Simulation summary

| compound | symmetry | case | method | strain component in the direction normal to (001) [%] |
|---|---|---|---|---|
| Sr₂RhCoSi₂ | No. 115 | (001)-plane biaxial strain: +2.4% | r²SCAN | -2.692 |
| Sc₄In₃N₇ | No. 139 | (001)-plane biaxial strain: -0.5% | r²SCAN | 0.397 |
| RuPtCoAl3 | P4mm | +3% biaxial strain in the (001) plane | PBEsol | -2.013 |
| CrPt5 | P4/mmm | -0.5% biaxial strain in the (001) plane | PBEsol | 0.537 |
| BaMg₂LaFe | No. 123 | (001)-plane biaxial strain: -1% | r²SCAN | 0.389 |
| TiRh₄Al₅ | No. 123 | (001)-plane biaxial strain: -0.75% | r²SCAN | 0.929 |
| Mn₄FePtNi₄ | No. 99 | (001)-plane biaxial strain: -0.8% | PBEsol | 1.517 |